Simulation summary

Crystal  Space group  Case  Method  Result
Li2MgZnAs2  I-42d  interstitial H  the study of a defect in HSE06 (with r²SCAN's lattice and size correction)  HSE06 donor ionization energy 0.79 eV; HSE06 acceptor ionisation energy of the defect, measured from the top of the valence band 0.98 eV; HSE06 ionization energy of the deepest defect level, measured from the nearer band edge 0.79 eV; HSE06 ΔE_form(H_i, q = +1) at the top of the valence band with the chemical potential taken from H2 gas 1.09 eV
I2Zn  No. 164  Te_I defect  the study of a defect in HSE06 (on r²SCAN+rVV10's structures)  HSE06 donor ionization energy 1.61 eV; HSE06 acceptor ionisation energy of the defect, measured from the top of the valence band 1.26 eV; HSE06 ionization energy of the deepest defect level, measured from the nearer band edge 1.26 eV
CaO6TeTi  No. 149  Na_Ca defect  the study of a defect in HSE06 (with r²SCAN's lattice and size correction)  HSE06 donor ionization energy 3.71 eV; HSE06 acceptor ionisation energy of the defect, measured from the top of the valence band 0.82 eV; HSE06 ionization energy of the deepest defect level, measured from the nearer band edge 0.82 eV